Simulation summary

r2SCAN+U gives triclinic Mo9 O25 P1 (No. 1) a cell volume of 910.7 Å³ and a number of atoms in the cell of 70.

r2SCAN+rVV10 gives monoclinic Li2Sn(OH)6·2H2O (No. 14) a unit-cell volume of 326.8 Å³ and a number of atoms in the cell of 42.

r2SCAN meta-GGA gives Hf5TaFeIn (P4mm) a conventional cell volume of 161.0 Å³, a number of formula units Z of 1 and a volume per atom of 20.13 Å³.

PET-OMAD-S (machine-learned potential) predicts that rocksalt lithium fluoride has a volume of the unit cell of 64.11 Å³, a number of atoms in the cell of 8 and a volume per atom of 8.014 Å³.

HSE06 hybrid DFT predicts that trigonal Al2 Ga4 O9 (No. 165) has a unit cell volume (30 atoms) of 276.9 Å³ and a volume per atom of 9.230 Å³.

GGA-PBE predicts that orthorhombic Al1 Bi2 Cu1 Zn1 (No. 47) has a volume of the conventional unit cell of 118.8 Å³ and a number of formula units Z of 1.

GGA-PBEsol gives orthorhombic Ge2 Ni1 Pd1 (No. 31) a cell volume V (8 atoms) of 116.5 Å³.

GFN1-xTB (tight binding) gives hexagonal diamond silicon a cell volume of 88.11 Å³ and a number of atoms in the cell of 4.

r2SCAN meta-GGA predicts that monoclinic Os1 Sb1 V14 (No. 12) has a conventional cell volume (Z = 2) of 439.7 Å³ and a volume per atom of 13.74 Å³.

r2SCAN+rVV10 predicts that monoclinic Bi1 S4 Te1 (No. 5) has a volume of the unit cell (24 atoms) of 596.9 Å³.

r2SCAN+U gives monoclinic Ag3 Br2 F6 Pu1 (No. 12) a conventional cell volume (24 atoms) of 480.2 Å³.

HSE06 hybrid DFT predicts that trigonal Ag1 Cu1 Sc2 Te4 (No. 156) has a unit-cell volume of 223.4 Å³ and a number of atoms in the cell of 8.

HISS predicts that monoclinic Cu4 Ge1 Mg2 S8 Si1 (No. 6) has a conventional cell volume of 306.0 Å³ and a number of atoms in the cell of 16.

PET-OMat-S (machine-learned potential) gives SrZrNi10 (P6/mmm) a unit-cell volume (Z = 1) of 161.6 Å³.

PET-MAD-S 1.6 (machine-learned potential) predicts that cubic Mg1 Os1 Sc1 Y1 (No. 216) has a volume of the unit cell (Z = 4) of 326.1 Å³ and a volume per atom of 20.38 Å³.

PBE+D3(BJ) gives orthorhombic As1 S3 Sb1 (No. 31) a conventional cell volume (Z = 4) of 445.7 Å³ and a volume per atom of 22.29 Å³.

EAM (force field) predicts that tetragonal Al3 Cu1 (No. 123) has a volume of the unit cell of 56.22 Å³ and a number of formula units Z of 1.

r2SCAN+U gives double perovskite NiMnIn2O6 a volume of the conventional unit cell of 208.2 Å³ and a number of formula units Z of 2.

MACE-MPA-0 (machine-learned potential) predicts that Ba3La6CoRu2 (P-31m) has a volume of the unit cell of 461.1 Å³ and a number of atoms in the cell of 12.

r2SCAN meta-GGA predicts that orthorhombic Ca3 P4 Si1 (No. 62) has a cell volume V of 698.6 Å³ and a number of atoms in the cell of 32.

GGA-PBEsol gives tetragonal Cd5 Se1 Te4 (No. 139) a conventional cell volume of 523.3 Å³ and a number of atoms in the cell of 20.

GGA-PBE predicts that orthorhombic Ag1 Rb2 S4 Ta1 (No. 70) has a unit cell volume of 2014 Å³, a number of formula units Z of 8 and a volume per atom of 31.46 Å³.

r2SCAN meta-GGA predicts that tetragonal Al3 Ni2 (No. 139) has a volume of the conventional unit cell of 124.3 Å³, a number of atoms in the cell of 10 and a volume per atom of 12.43 Å³.

GGA-PBE gives tetragonal Hf1 S4 Zr1 (No. 125) a cell volume V of 247.4 Å³, a number of formula units Z of 2 and a volume per atom of 20.62 Å³.

RPBE predicts that orthorhombic magnesium orthostannate (No. 55) has a volume of the unit cell of 169.1 Å³ and a number of formula units Z of 2.

PET-OMat-S+D3(BJ) (machine-learned potential) predicts that monoclinic Al1 B1 N2 (No. 8) has a unit cell volume of 129.3 Å³ and a number of atoms in the cell of 16.

PW91 gives orthorhombic Al2 Co1 Ni1 (No. 31) a cell volume (Z = 2) of 97.72 Å³.

r2SCAN+rVV10 predicts that hexagonal As1 Ba3 P2 (No. 189) has a unit cell volume of 408.6 Å³, a number of atoms in the cell of 12 and a volume per atom of 34.05 Å³.

rev-vdW-DF2 gives Mo3WTe8 (Imm2) a unit cell volume of 609.0 Å³ and a number of formula units Z of 2.

GGA-PBE gives hexagonal Ga2 Nb1 (No. 191) a cell volume (Z = 1) of 49.47 Å³.

r2SCAN meta-GGA predicts that tetragonal Ag1 Pt6 Zr1 (No. 123) has a volume of the conventional unit cell of 127.9 Å³ and a number of formula units Z of 1.

GGA-PBE gives Li4AgBr5 (I4/mmm) a unit-cell volume of 442.8 Å³ and a number of formula units Z of 2.